## PtAu2ZrO5 (Pnma)
r²SCAN+rVV10 results
calculated bandgap energy: 0.96 eV

## β1-potassium hexafluorouranate(IV)
HSE06 results
calculated bandgap energy: 3.56 eV

## SrCaP2 (P-62m)
DD-RSH-CAM with spin-orbit coupling results
calculated bandgap energy: 1.15 eV

## ZrTiSnC (P6_3mc)
HSE06 results
calculated bandgap energy: 0.00 eV